Ba₃(BO₃)P (P6₃/mmc), antisite oxygen on the phosphorus sublattice | DFT-HSE06 | (+/0) defect level above the top of the valence band 1.37 eV | (+/0) defect level below the bottom of the conduction band 0.90 eV | (0/−) defect level above the top of the valence band 1.97 eV | (0/−) defect level below the bottom of the conduction band 0.29 eV
Ca2NF (Fd-3m), interstitial F | r2SCAN with HSE06 band edges | (0/−) defect level above the top of the valence band 0.75 eV | (0/−) defect level below the bottom of the conduction band 2.25 eV
perovskite LaScO₃, interstitial oxygen | r2SCAN with HSE06 band edges | (+/0) defect level above the top of the valence band 0.79 eV | (+/0) defect level below the bottom of the conduction band 5.06 eV | (0/2−) defect level above the top of the valence band 2.44 eV | (0/2−) defect level below the bottom of the conduction band 3.41 eV
cuprite Cu₂O, zinc atom occupying a copper lattice site complexed with the oxygen vacancy | DFT-HSE06 | (+/0) defect level above the top of the valence band 1.40 eV | (+/0) defect level below the bottom of the conduction band 0.63 eV | (0/−) defect level above the top of the valence band 1.90 eV | (0/−) defect level below the bottom of the conduction band 0.13 eV